{"formula": "triclinic Mo3WO8", "sg": "P1, triclinic", "xc": "r2SCAN", "volume of the conventional unit cell [Å³]": 131.2, "number of formula units Z": 1}
{"formula": "hexagonal Mn2Lu3C6", "sg": "P6_3/m, hexagonal", "xc": "PBE", "volume of the conventional unit cell (22 atoms) [Å³]": 268.0, "volume per atom [Å³]": 12.18}
{"formula": "monoclinic Si3O8H4", "sg": "C2, monoclinic", "xc": "r²SCAN+rVV10", "volume of the conventional unit cell (Z = 2) [Å³]": 335.4}
{"formula": "orthorhombic ScGaIn4Sb6", "sg": "Pmm2, orthorhombic", "xc": "r2SCAN", "volume of the conventional unit cell [Å³]": 411.5, "number of atoms in the cell": 12, "volume per atom [Å³]": 34.29}
{"formula": "monoclinic FeRbS2", "sg": "C2, monoclinic", "xc": "r²SCAN+rVV10", "volume of the conventional unit cell [Å³]": 799.7, "number of atoms in the cell": 32, "volume per atom [Å³]": 24.99}
{"formula": "Sm2RhPd3In2", "sg": "Pn-3m", "xc": "PBE", "volume of the conventional unit cell (Z = 2) [Å³]": 321.4}
{"formula": "cubic GaNb3", "sg": "Pm-3m, cubic", "xc": "PBE", "volume of the conventional unit cell (Z = 1) [Å³]": 69.95}
{"formula": "O1-nickel(IV) oxide", "xc": "r²SCAN+rVV10", "volume of the conventional unit cell [Å³]": 28.83, "number of formula units Z": 1}
{"formula": "Sc6Ir2B", "sg": "P4/mmm", "xc": "r2SCAN", "volume of the conventional unit cell (9 atoms) [Å³]": 172.1}
{"formula": "tetragonal Pt5PdCo4", "sg": "P4/mmm, tetragonal", "xc": "r2SCAN", "volume of the conventional unit cell [Å³]": 137.0, "number of atoms in the cell": 10}
{"formula": "NaCeS2", "sg": "R-3m", "xc": "PBEsol", "volume of the conventional unit cell (hexagonal axes, Z = 3) [Å³]": 283.8, "volume per atom [Å³]": 23.65}
{"formula": "tetragonal ZnPdBaAs2", "sg": "I-4m2, tetragonal", "xc": "r2SCAN", "volume of the conventional unit cell (Z = 2) [Å³]": 222.7}
{"formula": "monoclinic Cu4Ni2Y3", "sg": "C2/m, monoclinic", "xc": "r2SCAN", "volume of the conventional unit cell (Z = 2) [Å³]": 319.9}
{"formula": "trigonal Zn2Cd2S3Te", "sg": "P3m1, trigonal", "xc": "Stillinger-Weber (force field)", "volume of the conventional unit cell [Å³]": 193.6, "number of formula units Z": 1}
{"formula": "monoclinic VMg5O6", "sg": "C2/m, monoclinic", "xc": "r2SCAN", "volume of the conventional unit cell (Z = 2) [Å³]": 226.6, "volume per atom [Å³]": 9.440}
{"formula": "Ti2TaRu3", "sg": "Cmmm", "xc": "PET-OMat-S (machine-learned potential)", "volume of the conventional unit cell [Å³]": 181.1, "number of formula units Z": 2}